DFT results

| Formula | Space group | Method | Elastic tensor component C46 [GPa] |
|---|---|---|---|
| Ag3BiCd2O6 | C2/m | r²SCAN | 0.8 |
| monoclinic Zn₂Ca₆O | P2₁/c | r²SCAN | -0.6 |